Simulation summary

full-Heusler YPd2Sb / DFT-PBEsol / conventional cell volume (16 atoms) 302.4 Å³
Ba2Sb2O7 (space group Cmcm, no. 63) / DFT-PBEsol / conventional cell volume 660.8 Å³ / number of atoms in the cell 44
B2NSb (space group P-3m1, no. 164) / rev-vdW-DF2 / conventional cell volume 102.6 Å³ / number of atoms in the cell 8
LaInS2 (space group R-3m, no. 166) / DFT-PBEsol / conventional cell volume (hexagonal axes, 12 atoms) 331.8 Å³
Cs3K2NpO6 (space group C2/m) / DFT-r2SCAN / conventional cell volume (24 atoms) 503.3 Å³
MgZrN2 (space group I41/amd) / DFT-HSE06 / conventional cell volume (16 atoms) 181.4 Å³
Pt3Cu4 (space group Imm2, no. 44) / DFT-r2SCAN / conventional cell volume 185.9 Å³ / number of formula units Z 2
PbZn2SeTe2 (space group Cm, no. 8) / DFT-PBEsol / conventional cell volume (Z = 4) 716.9 Å³
ScTi2N3 (space group Immm, no. 71) / PET-MAD-S 1.6 (machine-learned potential) / conventional cell volume 121.0 Å³ / number of formula units Z 2
Zr3AuO (space group Cmcm, no. 63) / DFT-r2SCAN / conventional cell volume 350.0 Å³ / number of formula units Z 4
MgZn2S3 (space group I-4m2, no. 119) / PET-OMat-S (machine-learned potential) / conventional cell volume (Z = 2) 253.7 Å³
PtAu2CoSi4 (space group Pm) / DFT (LDA) / conventional cell volume 117.7 Å³ / number of formula units Z 1
Rb2BaZn2S4 (space group P-1, no. 2) / PET-MAD-S 1.6 (machine-learned potential) / conventional cell volume (Z = 1) 264.3 Å³ / volume per atom 29.36 Å³
ordered Ta0.5Nb0.5W0.5Mo0.5 (space group P4/nmm, no. 129) / DFT-PBEsol / conventional cell volume (8 atoms) 131.2 Å³
CaPtAlSi2 (space group I4mm, no. 107) / DFT-r2SCAN / conventional cell volume 184.3 Å³ / number of atoms in the cell 10 / volume per atom 18.43 Å³
Ba2IrO4 (space group I4/mmm) / DFT-HSE06 / conventional cell volume (14 atoms) 212.1 Å³ / volume per atom 15.15 Å³